Calculated properties

RbK₂Tl₃Br₆ (No. 12) / r²SCAN+rVV10 shifted to the HSE06 gap / zero-frequency electronic refractive index 1.88 / high-frequency relative permittivity 3.52 / index of refraction at 589 nm 1.93 / birefringence in the long-wavelength limit 0.004 / birefringence at 589 nm 0.005 / reciprocal dispersive power 21
K2U7O22 (Pbam) / r²SCAN shifted to the HSE06 gap / zero-frequency electronic refractive index 2.01 / high-frequency relative permittivity 4.04 / index of refraction at 589 nm 2.07 / birefringence in the long-wavelength limit 0.051 / birefringence at 589 nm 0.048 / reciprocal dispersive power 21
Cu2MgSiSe3S (Cm) / r²SCAN shifted to the HSE06 gap / zero-frequency electronic refractive index 2.53 / high-frequency relative permittivity 6.41 / index of refraction at 589 nm 2.74 / birefringence in the long-wavelength limit 0.102 / birefringence at 589 nm 0.130 / direct-transition absorption onset at α = 1 × 10⁴ cm⁻¹ 2.30 eV
Cs₂KGaCl₆ (No. 225) / r²SCAN+rVV10 shifted to the HSE06 gap / zero-frequency electronic refractive index 1.69 / high-frequency relative permittivity 2.85 / index of refraction at 589 nm 1.71 / reciprocal dispersive power 45 / direct-transition absorption onset at α = 1 × 10⁴ cm⁻¹ 5.36 eV / theoretical absorption onset relative to the band gap 0.41 eV